Compound & Space group & Case & Functional & Remark & Result \\
\hline
Ba2SiTe4 & P21/m & holes & HSE06 with spin–orbit coupling & - & thermoelectric power at 900 K and a carrier density of 1e+18 cm⁻³ 606 μV/K; thermoelectric power at 900 K and a carrier density of 1e+19 cm⁻³ 409 μV/K; thermoelectric power at 900 K and a carrier density of 1e+20 cm⁻³ 221 μV/K; thermoelectric power at 900 K and a carrier density of 1e+21 cm⁻³ 82 μV/K \\
Ba₂MgWO₆ & Fm3̄m & temperature: 300, mass of: Mg, mass: 55.9 & Boltzmann equation in PET-MAD, on a structure that the potential relaxed and DFT didn't, with Mg's mass set to 55.9 & - & wave-like tunneling fraction of κ_L at 300 K from the Boltzmann transport equation with a machine learning potential and one element's atomic mass altered 3.59 %; proportion of heat-carrying phonon scattering due to 4-phonon interactions at 300 K (Peierls-Boltzmann equation, machine-learning force field, one element assigned a different mass) 7.5 %; mean free path above which phonons carry half of the heat at 300 K (Boltzmann transport equation, machine-learned potential, altered mass for one element) 24.2 nm; κ_lat(300 K) along the a axis from the BTE with MLIP force constants and mass substitution on one element 6.62 W/m-K; κ_L along b at 300 K (BTE, MLIP, one element's mass modified) 6.62 W/m-K; MLIP-based κ_ph parallel to c at 300 K from the Peierls–Boltzmann equation, with one element assigned a different atomic mass 6.62 W/m-K \\
SrPdTe & F4̄3m & on the lattice of CaPdTe & DFT-PBEsol & - & theoretical E_g (direct) 0.568 eV \\
BaMgTe₂O₇ & Ama2 & - & DFT (r2SCAN) & - & shear modulus 47.7 GPa; E-modulus 120 GPa; negative ratio of transverse to axial strain 0.26; ρ 5.63 g/cm^3; inverse volume compressibility 76.3 GPa; universal anisotropy 1.4 \\
AgC₆F₅ & Cmcm & - & r²SCAN+rVV10 & - & centroid of the Ag-projected phonon DOS 108 cm-1; centroid of the C-projected phonon DOS 896 cm-1; centroid of the F-projected phonon DOS 361 cm-1 \\
LaScZn₄ & P6/mmm & - & DFT (r2SCAN) & - & unsigned quadrupole coupling constant (QCC) of Sc 0.900 MHz; Sc NQR frequency ν_NQR (highest line) 0.193 MHz; Zn-site V_zz 4.81 ×10²¹ V/m²; EFG asymmetry parameter η at the Zn site 0.00; unsigned quadrupole coupling constant (QCC) of Zn 14.2 MHz; Zn NQR frequency ν_NQR (highest line) 4.26 MHz \\
SrPbLa₂Ni₂Ru₂O₁₂ & R3 & temperature: 300 & Boltzmann equation in the hybrid HSE06 & without scattering by spins & average κ_L at 300 K (HSE06, BTE) 1.10 W/m-K; lattice thermal conductivity along the least conductive direction at 300 K (BTE, HSE06) 1.03 W/m-K; ratio of maximum to minimum directional lattice thermal conductivity at 300 K from the Boltzmann transport equation with HSE06 1.10 \\
Fe₅Ge₃O₁₂ & Fdd2 & - & r²SCAN+U & - & largest local spin moment inside an integration sphere 3.97 μB; mean spin splitting ⟨ΔE_s⟩ of the filled bands (topmost 1 eV) 0.005 eV; avg. spin splitting (CBM to CBM + 1 eV) 0.030 eV; energy of the lowest competing magnetic order relative to the lowest altermagnetic order 0.3 meV per magnetic atom \\